formula	space group	method	remark	result
BaEuO2	R-3m	r2SCAN meta-GGA	the magnetic order is undecided	total spin moment 0.00 μB/formula unit
TiPt2Se4Te2	P-3m1	optB88-vdW	-	magnetic moment per formula unit 0.17 μB
EuReBC	Pmmn	PBE+U	another spin order may be lower	total magnetic moment per formula unit 6.95 μB
RbPaS3	Pnma	HSEsol	-	magnetic moment 0.00 μB/formula unit
TaTe2Br6	P-1	r2SCAN+D4	-	net moment 0.00 μB/formula unit
HgGaSi5As3	P1	r2SCAN+rVV10	-	magnetic moment 0.00 μB/formula unit
Sr2FeAl3O8	P21	r2SCAN+U	the magnetic order is undecided	magnetic moment per formula unit 0.00 μB
CoWCl5	Cmme	r2SCAN+U+rVV10	-	magnetic moment 0.00 μB per formula unit
NaAuTe	P63/mmc	r2SCAN meta-GGA	-	net magnetic moment 0.00 μB per formula unit
PtGaSi2	R-3m	r2SCAN meta-GGA	-	total spin moment 0.00 μB/formula unit
YGdCuO4	Cmcm	DFT (PBEsol)	another spin order may be lower	magnetic moment 7.00 μB per formula unit
MgSiAs2	P-42c	r2SCAN meta-GGA	-	total magnetic moment 0.00 μB per formula unit
Na2PtO2	Immm	DFT (PBE)	-	net magnetisation per formula unit 0.00 Bohr magnetons
RbK7Co2O6	C2/m	r2SCAN meta-GGA	another spin order may be lower	M_tot 6.00 μB per formula unit
Cd3Mn3S2Se4	P-3m1	PBEsol+SOC	not the ground state	total magnetic moment 13.73 μB per formula unit
PtBe5	F-43m	r2SCAN+rVV10	-	M_tot 0.00 μB per formula unit